{"formula": "Mg3Ni2PdIn3", "sg": "P-62m", "xc": "r2SCAN", "In-site V_zz [×10²¹ V/m²]": 5.02, "(V_xx − V_yy)/V_zz at the In site": 0.25, "absolute value of the nuclear quadrupole coupling constant of indium [MHz]": 93.6, "In NQR frequency ν_NQR (highest line) [MHz]": 15.5}
{"formula": "Cr₂NiO₄", "sg": "Ima2, orthorhombic", "xc": "r²SCAN+U", "Ni-site V_zz [×10²¹ V/m²]": 5.99, "(V_xx − V_yy)/V_zz at the Ni site": 0.12, "absolute value of the nuclear quadrupole coupling constant of nickel [MHz]": 23.5, "Ni NQR frequency ν_NQR (highest line) [MHz]": 11.8}